At the r2SCAN level, CsGaH<sub>4</sub> (space group R3m) shows a unit-cell volume (hexagonal axes, Z = 3) of 361.6 Å³.
At the PBEsol level, Pd3Mg (space group I4/mmm) shows a unit cell volume of 119.6 Å³ and a number of formula units Z of 2.
At the r2SCAN level, Li<sub>2</sub>SrO<sub>2</sub> (space group P-3m1) shows a unit cell volume of 178.5 Å³ and a number of atoms in the cell of 15.
At the r2SCANh level, KMgAs (space group P4/nmm) shows a conventional cell volume of 160.1 Å³, a number of atoms in the cell of 6 and a volume per atom of 26.69 Å³.
At the MACE-MPA-0 (machine-learned potential) level, USSe (space group Pnma) shows a unit cell volume (12 atoms) of 255.1 Å³ and a volume per atom of 21.26 Å³.
According to r2SCAN, ScPb<sub>3</sub> (space group Pm-3m) has a conventional cell volume of 109.4 Å³ and a number of formula units Z of 1.
According to PBE+D3, La<sub>3</sub>Si<sub>2</sub> (space group P4/mbm) has a unit cell volume of 268.1 Å³, a number of atoms in the cell of 10 and a volume per atom of 26.81 Å³.
At the PBEsol level, SrSc<sub>2</sub>TiO<sub>6</sub> (space group Pmc2<sub>1</sub>) shows a conventional cell volume (Z = 2) of 231.7 Å³ and a volume per atom of 11.58 Å³.
At the HSEsol level, PbAs<sub>2</sub>O<sub>6</sub> (space group P-31m) shows a unit cell volume (9 atoms) of 111.5 Å³.
According to SCAN+rVV10, Li<sub>2</sub>BaAsP (space group I4mm) has a unit-cell volume of 207.3 Å³, a number of atoms in the cell of 10 and a volume per atom of 20.73 Å³.
At the r2SCAN level, CuPt-ordered InGaP<sub>2</sub> (space group R3m) shows a conventional cell volume (hexagonal axes, 12 atoms) of 275.3 Å³.
At the CHGNet 0.3.0 (machine-learned potential) level, MoNbO<sub>4</sub> (space group P-42<sub>1</sub>m) (remark: doubtful: it relaxed to a cell whose proportions differ from the given one's by over 8%) shows a unit-cell volume (Z = 2) of 150.3 Å³.
According to r2SCAN+rVV10, K<sub>3</sub>GeTe<sub>3</sub> (space group C2/c) has a cell volume (Z = 8) of 2055 Å³ and a volume per atom of 36.70 Å³.
At the LDA level, SrScPd<sub>2</sub>Al (space group I-4m2) shows a cell volume V of 204.9 Å³ and a number of atoms in the cell of 10.
At the vdW-DF3-opt2 level, Ce<sub>3</sub>Ga<sub>3</sub>Ge<sub>2</sub>O<sub>10</sub>S<sub>3</sub> (space group P-62c) shows a conventional cell volume (Z = 2) of 653.1 Å³.
At the PBE level, Mg<sub>2</sub>SnO<sub>3</sub> (space group Immm) shows a conventional cell volume (12 atoms) of 146.6 Å³ and a volume per atom of 12.21 Å³.
According to r2SCAN, RbErO<sub>2</sub> (space group R-3m) has a unit cell volume (hexagonal axes) of 199.2 Å³, a number of atoms in the cell of 12 and a volume per atom of 16.60 Å³.
According to PET-MAD-S 1.6 (machine-learned potential), InSe (space group Pnnm) has a unit cell volume of 220.5 Å³, a number of formula units Z of 4 and a volume per atom of 27.56 Å³.
At the PBEsol level, Zn2CdHgAs8 (space group C222) shows a cell volume of 548.4 Å³ and a number of atoms in the cell of 24.
According to r2SCAN, Cs<sub>3</sub>SrBiZrTe<sub>3</sub> (space group P2<sub>1</sub>/c) has a unit cell volume of 1768 Å³ and a number of formula units Z of 4.
According to r2SCAN+U, Cu<sub>2</sub>Pd<sub>3</sub>O<sub>8</sub> (space group C2/m) has a unit-cell volume (26 atoms) of 288.1 Å³ and a volume per atom of 11.08 Å³.
At the r2SCAN level, Cr5Ni5Rh2 (space group C2/m) shows a unit cell volume of 290.9 Å³ and a number of formula units Z of 2.
At the r2SCAN+U level, Cs2Ga2(O2)(PO4)2 (space group P-1) shows a unit cell volume (16 atoms) of 276.5 Å³.
At the r2SCAN level, LiNdS<sub>2</sub> (space group R-3m) shows a unit cell volume (hexagonal axes) of 266.4 Å³, a number of formula units Z of 3 and a volume per atom of 22.20 Å³.
According to r2SCAN, Mn<sub>3</sub>RhH (space group Ama2) has a unit-cell volume (Z = 8) of 467.2 Å³.
At the PBE level, Ta<sub>5</sub>C<sub>2</sub>S<sub>4</sub> (space group P3m1) shows a unit-cell volume (Z = 1) of 196.4 Å³.
According to r2SCAN, Al17P6 (space group P-4m2) has a volume of the unit cell of 435.6 Å³, a number of atoms in the cell of 23 and a volume per atom of 18.94 Å³.
At the LAK level, B2 ScAu shows a volume of the unit cell of 40.22 Å³, a number of formula units Z of 1 and a volume per atom of 20.11 Å³.
At the LDA level, Ni6CuAgAl8 (space group Cmmm) shows a cell volume of 380.7 Å³, a number of atoms in the cell of 32 and a volume per atom of 11.90 Å³.
According to r2SCAN, SnGeSi<sub>6</sub> (space group Pm) has a volume of the conventional unit cell of 176.2 Å³ and a number of atoms in the cell of 8.
According to r2SCAN+rVV10, SrCdS<sub>2</sub> (space group R-3m) has a conventional cell volume (hexagonal axes, 12 atoms) of 279.7 Å³.
According to r2SCAN, TaMo5 (space group Cmmm) has a unit cell volume of 191.6 Å³ and a number of formula units Z of 2.